Computed values

r2SCAN meta-GGA gives tetragonal TaNb4B4 (I4/m) a magnetic moment per formula unit of 0.00 μB.
DFT (PBEsol) gives tetragonal Rh2Cu3Ni3Pd4 (I4/mmm) (remark: doubtful; another spin order may be lower) a magnetic moment of 4.01 μB per formula unit.
r2SCAN meta-GGA predicts that Ca2MnO3 (Immm) has a net magnetic moment of 0.00 μB per formula unit.
r2SCAN+rVV10 gives RbSe2Br6 (C2/c) a magnetic moment of 0.00 μB per formula unit.
r2SCAN meta-GGA predicts that hexagonal KNaPtC2 (P63mc) has a magnetic moment of 0.00 μB per formula unit.
r2SCAN+rVV10 predicts that orthorhombic CrSnTe4 (Imma) has a total spin moment per formula unit of 0.00 μB.
r2SCAN meta-GGA predicts that monoclinic HfTa2TiO8 (P2/m) (remark: another spin order may be lower) has a magnetic moment of 1.95 μB per formula unit.
r2SCAN meta-GGA predicts that rhombohedral TlIrF6 (R-3) has a total spin moment of 2.0 μB per formula unit.
r2SCAN meta-GGA predicts that tetragonal KCo2P2 (I4/mmm) has a net moment per formula unit of 0.00 μB.
r2SCAN+rVV10 gives tetragonal TlAuBr2 (I4/mcm) a magnetic moment per formula unit of 0.00 μB.
DFT (PBEsol) predicts that tetragonal MnFe6Ni7 (P4/mmm) (remark: another spin order may be lower) has a net magnetic moment of 20.11 μB per formula unit.
DFT-LDA predicts that MnFe2Al3 (Cmmm) (remark: another spin order may be lower) has a total spin moment per formula unit of 2.97 μB.
r2SCAN+rVV10 gives triclinic CsPbVSe4 (P-1) a total spin moment of 0.00 μB per formula unit.
r2SCAN meta-GGA predicts that cubic Yb2FeH6 (Fm-3m) has a net moment m per formula unit of 0.00 μ_B.
r2SCAN+rVV10 predicts that tetragonal BaAl2Po4 (P4/nbm) has a total spin moment of 0.00 μB/formula unit.
r2SCAN meta-GGA predicts that orthorhombic CuZn4O5 (Immm) (remark: another spin order may be lower) has a total spin moment per formula unit of 1.0 μB.